DFT results

r2SCAN gives NbBeSi (P4/nmm, no. 129) a total spin moment per formula unit of 0.00 μB. HSE06 gives magnesium metastannate (MgSnO3) (Pnma, no. 62) a total magnetic moment of 0.00 μB/formula unit. r2SCAN gives FeCo3Ni3 (P6_3/m, no. 176) a magnetic moment of 10.12 μB/formula unit. r2SCAN gives Ce3CdAlS7 (P6_3, no. 173) a total magnetic moment of 3.0 μB per formula unit. r2SCAN gives WMn3Ni12 (Im-3m, no. 229) a magnetic moment of 16.59 μB per formula unit. WC gives BaCaMn2O6 (P4/mmm, no. 123) (remark: not the ground state) a magnetic moment per formula unit of 6.00 μB. PBE+D3 gives FeSi2 (Cmce) a total magnetic moment per formula unit of 0.00 μB. r2SCAN predicts that L12 Pd3Au (remark: the magnetic order is undecided) has a total magnetic moment of 0.75 μB/formula unit. r2SCAN gives TiVCo4Si2 (P4/mmm, no. 123) a net moment per formula unit of 5.00 μB. r2SCAN gives Dy8Si8O27 (P2/m, no. 10) (remark: 4f moments left out) a net moment per formula unit of 0.00 μB. HSE06 gives Ag2MoBr6 (R-3, no. 148) a total magnetic moment per formula unit of 2.00 μB. PBEsol predicts that Ba3NiO4 (R-3c, no. 167) has a magnetic moment per formula unit of 2.0 μB.